Simulation summary

- Tl2SrSe2 (R-3m), temperature: 300: Boltzmann equation in r2SCAN+rVV10 mean lattice thermal conductivity in r2SCAN with dispersion forces at 300 K 1.26 W/(m K), lattice thermal conductivity in its worst direction at 300 K by the Boltzmann equation in r2SCAN 0.98 W/(m K), ratio of the best direction's lattice thermal conductivity to the worst's at 300 K by the Boltzmann equation in r2SCAN 1.41, mean width of the phonons, as a share of their frequency, at 300 K by the Boltzmann equation in r2SCAN 3.60 %, share of the lattice thermal conductivity that is tunnelling between modes at 300 K by the Boltzmann equation in r2SCAN 10.00 %
- Y4AuTe3 (Pm-3m), temperature: 300: Boltzmann equation in r2SCAN+rVV10 (remark: without scattering by electrons; metallic, and in good metals electrons carry most of the heat; the lattice part leaves out scattering by electrons, so may be too high) mean lattice thermal conductivity in r2SCAN with dispersion forces at 300 K 10.25 W/(m K), lattice thermal conductivity in its worst direction at 300 K by the Boltzmann equation in r2SCAN 10.25 W/(m K), ratio of the best direction's lattice thermal conductivity to the worst's at 300 K by the Boltzmann equation in r2SCAN 1.00